First-principles data

formula & space group & theory & remark & result \\
\hline
K₂MoO₂(P₂O₇) & C2/c, monoclinic & r2SCAN meta-GGA & - & distance to the convex hull 0.0 meV per atom; cohesive energy (E_coh) 5.21 eV atom⁻¹; mass density 2.99 g/cm³ \\
NaPbPdF₆ & P4₂nm, tetragonal & r2SCAN meta-GGA & - & distance to the convex hull 61 meV per atom; cohesive energy (E_coh) 3.63 eV atom⁻¹; mass density 5.24 g/cm³; formation energy per atom including spin-orbit coupling -2.121 eV atom⁻¹ \\
RbSmHgTe₃ & Cmcm, orthorhombic & r²SCAN+rVV10 & 4f levels left out & distance to the convex hull 0.0 meV per atom; mass density 6.39 g/cm³; formation energy per atom including spin-orbit coupling -1.170 eV atom⁻¹ \\
Ra₆Se₅S & C2/m, monoclinic & r²SCAN+rVV10 & - & distance to the convex hull 3 meV per atom; cohesive energy (E_coh) 4.47 eV atom⁻¹; mass density 6.37 g/cm³; formation energy per atom including spin-orbit coupling -2.255 eV atom⁻¹ \\